Computed values

Within r2SCAN, Ce6PuCoTl2 (Fm-3m) is found to have a number of electrons in occupied 6p states per Tl atom of 2.0 and a mean energy of the filled thallium 6p states measured from the Fermi level of -0.89 eV. Ba2PtRhN2 (Pmmm) was studied in r2SCAN, where its number of electrons in occupied 5p states per Ba atom equals 6.0, its mean energy of the filled barium 5p states measured from the Fermi level equals -13.14 eV, its number of electrons in occupied 5d states per Pt atom equals 8.5, its mean energy of the filled platinum 5d states measured from the Fermi level equals -3.65 eV, its number of electrons in occupied 4d states per Rh atom equals 8.0 and its mean energy of the filled rhodium 4d states measured from the Fermi level equals -2.24 eV. Within r2SCAN, SrY3S4 (Cmmm) is found to have a number of electrons in occupied 4d states per Y atom of 2.2, a number of electrons in occupied 3p states per S atom of 4.8 and a mean energy of the filled sulfur 3p states measured from the Fermi level of -5.29 eV. Within r2SCAN, Cr2C (Pnma) is found to have a number of electrons in occupied 3d states per Cr atom of 5.0, a mean energy of the filled chromium 3d states measured from the Fermi level of -2.55 eV, a number of electrons in occupied 2p states per C atom of 3.3 and a mean energy of the filled carbon 2p states measured from the Fermi level of -5.03 eV. Ni8As2P (Immm) was studied in r2SCAN, where its number of electrons in occupied 3d states per Ni atom equals 8.9, its mean energy of the filled nickel 3d states measured from the Fermi level equals -2.19 eV, its number of electrons in occupied 4s states per As atom equals 1.6, its mean energy of the filled arsenic 4s states measured from the Fermi level equals -13.02 eV, its number of electrons in occupied 4p states per As atom equals 3.8 and its mean energy of the filled arsenic 4p states measured from the Fermi level equals -5.66 eV. C15H19AuClN3O (P21) was studied in r²SCAN+rVV10, where its number of electrons in occupied 2p states per C atom equals 2.9, its carbon 2p band centre (filled states only, valence band top at zero) equals -4.46 eV, its number of electrons in occupied 2p states per O atom equals 4.6, its oxygen 2p band centre (filled states only, valence band top at zero) equals -3.23 eV, its number of electrons in occupied 3p states per Cl atom equals 5.6 and its chlorine 3p band centre (filled states only, valence band top at zero) equals -1.70 eV. YPd4Au3 (Pmma) was studied in r2SCAN, where its number of electrons in occupied 4d states per Y atom equals 1.9, its mean energy of the filled yttrium 4d states measured from the Fermi level equals -3.30 eV, its number of electrons in occupied 4d states per Pd atom equals 9.4, its mean energy of the filled palladium 4d states measured from the Fermi level equals -2.53 eV, its number of electrons in occupied 5d states per Au atom equals 9.7 and its mean energy of the filled gold 5d states measured from the Fermi level equals -4.33 eV. Within r2SCAN, Ce2ScB6C3 (P6/mmm) is found to have a number of electrons in occupied 2p states per B atom of 2.4, a mean energy of the filled boron 2p states measured from the Fermi level of -4.69 eV, a number of electrons in occupied 2p states per C atom of 3.1 and a mean energy of the filled carbon 2p states measured from the Fermi level of -4.65 eV.